{"compound": "orthorhombic MnCoSi", "space_group": "Pnma", "system": "Co 2p core level, reference: CoTe2, in space group 164", "method": "r2SCAN", "binding energy from the Fermi level [eV]": 778.50, "binding energy shift [eV]": 0.44, "initial state part of the shift [eV]": 0.54, "screening part of the shift [eV]": -0.10}
{"compound": "C16H18N2O", "space_group": "P-1", "method": "HSE06", "calculated least direct gap [eV]": 3.75, "calculated band gap with spin-orbit coupling [eV]": 3.75}
{"compound": "alpha-copper(I) azide", "system": "using the r²SCAN-relaxed structure", "method": "r²SCANh", "calculated band gap [eV]": 2.1, "experimental value": "band gap = 4.17 eV"}
{"compound": "EuNiAtO6", "space_group": "P312", "method": "r²SCAN+U", "energy above hull [meV/atom]": 46, "density [g/cm³]": 7.09, "formation energy with spin-orbit coupling [eV/atom]": -1.275}
{"compound": "Ba2Mn(BO3)2", "space_group": "R-3m", "method": "HSE06", "sizes of the largest moments within atomic spheres (Mn) [μB]": 4.30}
{"compound": "L12 TiIr3", "system": "Cr(Ti), 1 out of 8", "method": "PBEsol", "density of states within about 0.4 eV of the Fermi level [states/eV per atom]": 0.670}
{"compound": "SrBiO2Cl", "space_group": "Cmcm", "system": "at 600 K", "method": "r2SCAN", "lattice thermal conductivity (a) [W/(m K)]": 1.6, "lattice thermal conductivity (b) [W/(m K)]": 0.52, "lattice thermal conductivity (c) [W/(m K)]": 2.5}
{"compound": "Ca6Bi2AsP", "space_group": "P2_1/c", "system": "C(Bi), optimal growth conditions for forming the defect", "method": "r²SCAN+rVV10 with HSE06 band edges", "formation energy with Fermi level at valence band top (charge +3) [eV]": 3.56, "formation energy with Fermi level at valence band top (charge +2) [eV]": 3.58, "formation energy with Fermi level at valence band top (charge 0) [eV]": 4.28, "formation energy with Fermi level at valence band top (charge -1) [eV]": 5.06}
{"compound": "Sr6HoSc(BO3)6", "space_group": "R-3", "system": "temp. 600 K", "method": "r2SCAN", "lattice thermal conductivity [W/(m K)]": 1.1, "isotopically pure lattice thermal conductivity [W/(m K)]": 1.1, "lattice thermal conductivity in 100 nm grains [W/(m K)]": 1.0, "lattice thermal diffusivity [mm²/s]": 0.38, "isochoric heat capacity [MJ/(m³ K)]": 2.87, "heat capacity weighted anharmonic linewidth percent of frequency": 7.1}
{"compound": "YRhGa3", "space_group": "Pm-3m", "method": "r2SCAN", "volume [Å³ per atom]": 17}
{"compound": "chromium(110) on a ZrCoBi(110) substrate", "method": "r²SCAN+rVV10", "remark": "this method failed a lab check: work of separation", "work of separation [J/m²]": 3.41}
{"compound": "A15 Mo3Ga", "space_group": "Pm-3n", "method": "r2SCAN", "resistivity rise at 300 K [% per K]": 0.38, "resistivity at 77 K [μΩ cm]": 2.9, "resistivity of 8nm wire along best of three axes at 300 K [μΩ cm]": 47, "current weighted mean free path at 300 K [nm]": 5.5, "Drude lifetime at 300 K [fs]": 10, "electronic thermal conductivity by Wiedemann Franz at 300 K [W/(m K)]": 29}